Reported measurements

formula, source, cell volume V [Å³]
"SrNbO3 (cubic perovskite, Pm-3m, Z = 1)", experimental, 65.11